First-principles data

| Crystal | Symmetry | Functional | Result |
|---|---|---|---|
| SrZnSn3 | I4mm, tetragonal | DFT (r2SCAN) | states at the Fermi level per eV per atom of its element (Sr 4d) 0.22; states at the Fermi level per eV per atom of its element (Zn 3d) 0.012; states at the Fermi level per eV per atom of its element (Sn 5s) 0.058; states at the Fermi level per eV per atom of its element (Sn 5p) 0.38 |
| ThCo2Ge2 | I4/mmm, tetragonal | DFT (r2SCAN) | states at the Fermi level per eV per atom of its element (Th 6d) 0.47; states at the Fermi level per eV per atom of its element (Th 5f) 0.23; states at the Fermi level per eV per atom of its element (Co 3d) 0.62; states at the Fermi level per eV per atom of its element (Ge 4s) 0.030; states at the Fermi level per eV per atom of its element (Ge 4p) 0.18 |
| ScRu2Si2 | Pbcm | DFT (r2SCAN) | states at the Fermi level per eV per atom of its element (Sc 3d) 0.11; states at the Fermi level per eV per atom of its element (Ru 4d) 0.16; states at the Fermi level per eV per atom of its element (Si 3p) 0.045 |
| ordered La3AsSe1.5S0.5 | C2/m, monoclinic | r2SCAN+rVV10 | states at the Fermi level per eV per atom of its element (La 5d) 0.60; states at the Fermi level per eV per atom of its element (La 4f) 0.12; states at the Fermi level per eV per atom of its element (As 4s) 0.002; states at the Fermi level per eV per atom of its element (As 4p) 0.063; states at the Fermi level per eV per atom of its element (Se 4p) 0.058; states at the Fermi level per eV per atom of its element (S 3p) 0.044 |
| La2Ir3PdGa4 | P-4m2 | DFT (r2SCAN) | states at the Fermi level per eV per atom of its element (La 5d) 0.69; states at the Fermi level per eV per atom of its element (La 4f) 0.10; states at the Fermi level per eV per atom of its element (Ir 5d) 0.48; states at the Fermi level per eV per atom of its element (Pd 4d) 0.19; states at the Fermi level per eV per atom of its element (Ga 4s) 0.060; states at the Fermi level per eV per atom of its element (Ga 4p) 0.46 |
| Sr2PtAu | P4/mmm | DFT (r2SCAN) | states at the Fermi level per eV per atom of its element (Sr 4d) 0.58; states at the Fermi level per eV per atom of its element (Pt 5d) 0.096; states at the Fermi level per eV per atom of its element (Au 5d) 0.031 |
| MnH2Te2 | C2/m, monoclinic | r2SCAN+rVV10 | states at the Fermi level per eV per atom of its element (Mn 3d) 0.25; states at the Fermi level per eV per atom of its element (H 1s) 0.001; states at the Fermi level per eV per atom of its element (Te 5s) 0.006; states at the Fermi level per eV per atom of its element (Te 5p) 0.41 |
| PdTe2Se2 | C2/m, monoclinic | r2SCAN+rVV10 | states at the Fermi level per eV per atom of its element (Pd 4d) 0.36; states at the Fermi level per eV per atom of its element (Te 5s) 0.025; states at the Fermi level per eV per atom of its element (Te 5p) 0.38; states at the Fermi level per eV per atom of its element (Se 4p) 0.30 |
| RhInGa | Pnma, orthorhombic | DFT (r2SCAN) | states at the Fermi level per eV per atom of its element (Rh 4d) 0.33; states at the Fermi level per eV per atom of its element (In 5s) 0.058; states at the Fermi level per eV per atom of its element (In 5p) 0.22; states at the Fermi level per eV per atom of its element (Ga 4s) 0.033; states at the Fermi level per eV per atom of its element (Ga 4p) 0.21 |
| NbPt6Sn | P4/mmm | DFT (r2SCAN) | states at the Fermi level per eV per atom of its element (Nb 4d) 1.65; states at the Fermi level per eV per atom of its element (Pt 5d) 0.38; states at the Fermi level per eV per atom of its element (Sn 5s) 0.032; states at the Fermi level per eV per atom of its element (Sn 5p) 0.63 |
| La4BiNTe | Cmcm, orthorhombic | r2SCAN+rVV10 | states at the Fermi level per eV per atom of its element (Te 5p) 0.056 |
| Ta4AuZnC2 | P-6m2, hexagonal | DFT (r2SCAN) | states at the Fermi level per eV per atom of its element (Ta 5d) 0.70; states at the Fermi level per eV per atom of its element (Au 5d) 0.19; states at the Fermi level per eV per atom of its element (Zn 3d) 0.022; states at the Fermi level per eV per atom of its element (C 2p) 0.087 |
| Cr3MnRh12 | P4/mmm | DFT (r2SCAN) | states at the Fermi level per eV per atom of its element (Cr 3d) 0.90; states at the Fermi level per eV per atom of its element (Mn 3d) 0.55; states at the Fermi level per eV per atom of its element (Rh 4d) 1.01 |
| Li2FeRh3O8 | R-3m, rhombohedral | r2SCAN+U | states at the Fermi level per eV per atom of its element (Fe 3d) 0.070; states at the Fermi level per eV per atom of its element (Rh 4d) 1.35; states at the Fermi level per eV per atom of its element (O 2p) 0.27 |
| Ca2InGe2 | P4/mbm, tetragonal | DFT (r2SCAN) | states at the Fermi level per eV per atom of its element (Ca 3d) 0.34; states at the Fermi level per eV per atom of its element (In 5s) 0.11; states at the Fermi level per eV per atom of its element (In 5p) 0.27; states at the Fermi level per eV per atom of its element (Ge 4s) 0.032; states at the Fermi level per eV per atom of its element (Ge 4p) 0.39 |
| CuMnO3F | C2/m, monoclinic | r2SCAN+U | states at the Fermi level per eV per atom of its element (Cu 3d) 0.057; states at the Fermi level per eV per atom of its element (Mn 3d) 0.082; states at the Fermi level per eV per atom of its element (O 2p) 0.14; states at the Fermi level per eV per atom of its element (F 2p) 0.021 |
| IrPdB | Fdd2, orthorhombic | DFT (r2SCAN) | states at the Fermi level per eV per atom of its element (Ir 5d) 0.51; states at the Fermi level per eV per atom of its element (Pd 4d) 0.47; states at the Fermi level per eV per atom of its element (B 2p) 0.099 |
| Pt3Ag7 | C2/m, monoclinic | DFT (r2SCAN) | states at the Fermi level per eV per atom of its element (Pt 5d) 0.38; states at the Fermi level per eV per atom of its element (Ag 4d) 0.064 |
| CaMn2B6 | Immm, orthorhombic | DFT (r2SCAN) | states at the Fermi level per eV per atom of its element (Ca 3d) 0.12; states at the Fermi level per eV per atom of its element (Mn 3d) 0.56; states at the Fermi level per eV per atom of its element (B 2p) 0.12 |
| Y2Ni4GeP3 | P-4m2, tetragonal | DFT (r2SCAN) | states at the Fermi level per eV per atom of its element (Y 4d) 0.39; states at the Fermi level per eV per atom of its element (Ni 3d) 0.53; states at the Fermi level per eV per atom of its element (Ge 4s) 0.12; states at the Fermi level per eV per atom of its element (Ge 4p) 0.20; states at the Fermi level per eV per atom of its element (P 3p) 0.29 |
| Ni4PdAlAs | P4/mmm, tetragonal | DFT (r2SCAN) | states at the Fermi level per eV per atom of its element (Ni 3d) 0.15; states at the Fermi level per eV per atom of its element (Pd 4d) 0.074; states at the Fermi level per eV per atom of its element (Al 3p) 0.11; states at the Fermi level per eV per atom of its element (As 4s) 0.012; states at the Fermi level per eV per atom of its element (As 4p) 0.11 |
| Rh4PdZn5 | P4/mmm | DFT (r2SCAN) | states at the Fermi level per eV per atom of its element (Rh 4d) 0.61; states at the Fermi level per eV per atom of its element (Pd 4d) 0.11; states at the Fermi level per eV per atom of its element (Zn 3d) 0.017 |
| Sc8AsSe3S4 | R-3m, rhombohedral | DFT (r2SCAN) | states at the Fermi level per eV per atom of its element (Sc 3d) 0.87; states at the Fermi level per eV per atom of its element (As 4s) 0.004; states at the Fermi level per eV per atom of its element (As 4p) 0.087; states at the Fermi level per eV per atom of its element (Se 4p) 0.080; states at the Fermi level per eV per atom of its element (S 3p) 0.043 |
| BaAu5Sn2 | Immm | DFT (r2SCAN) | states at the Fermi level per eV per atom of its element (Ba 5d) 0.39; states at the Fermi level per eV per atom of its element (Au 5d) 0.086; states at the Fermi level per eV per atom of its element (Sn 5s) 0.079; states at the Fermi level per eV per atom of its element (Sn 5p) 0.59 |
| Sc2HfPd3Ge3 | Amm2 | DFT (r2SCAN) | states at the Fermi level per eV per atom of its element (Sc 3d) 0.67; states at the Fermi level per eV per atom of its element (Hf 5d) 1.02; states at the Fermi level per eV per atom of its element (Pd 4d) 0.42; states at the Fermi level per eV per atom of its element (Ge 4s) 0.020; states at the Fermi level per eV per atom of its element (Ge 4p) 0.43 |
| Y2RhGe3 | Pmm2, orthorhombic | DFT (r2SCAN) | states at the Fermi level per eV per atom of its element (Y 4d) 0.48; states at the Fermi level per eV per atom of its element (Rh 4d) 0.54; states at the Fermi level per eV per atom of its element (Ge 4s) 0.028; states at the Fermi level per eV per atom of its element (Ge 4p) 0.32 |
| Y4RhPt3 | Pmm2, orthorhombic | DFT (r2SCAN) | states at the Fermi level per eV per atom of its element (Y 4d) 0.84; states at the Fermi level per eV per atom of its element (Rh 4d) 0.31; states at the Fermi level per eV per atom of its element (Pt 5d) 0.15 |
| Y3Pd2Si4 | C2/m, monoclinic | DFT (r2SCAN) | states at the Fermi level per eV per atom of its element (Y 4d) 0.51; states at the Fermi level per eV per atom of its element (Pd 4d) 0.19; states at the Fermi level per eV per atom of its element (Si 3p) 0.29 |
| HfTaMo | Imma | DFT (r2SCAN) | states at the Fermi level per eV per atom of its element (Hf 5d) 1.16; states at the Fermi level per eV per atom of its element (Ta 5d) 0.84; states at the Fermi level per eV per atom of its element (Mo 4d) 0.52 |
| MgTiCoNi | F-43m, cubic | DFT (r2SCAN) | states at the Fermi level per eV per atom of its element (Ti 3d) 0.64; states at the Fermi level per eV per atom of its element (Co 3d) 0.20; states at the Fermi level per eV per atom of its element (Ni 3d) 0.34 |
| ordered Hf0.5Zr0.5Mn2 | P63mc, hexagonal | DFT (r2SCAN) | states at the Fermi level per eV per atom of its element (Hf 5d) 0.49; states at the Fermi level per eV per atom of its element (Zr 4d) 0.47; states at the Fermi level per eV per atom of its element (Mn 3d) 0.32 |
| Li3Nb4VO12 | P1, triclinic | r2SCAN+U | states at the Fermi level per eV per atom of its element (Nb 4d) 0.84; states at the Fermi level per eV per atom of its element (V 3d) 0.14; states at the Fermi level per eV per atom of its element (O 2p) 0.045 |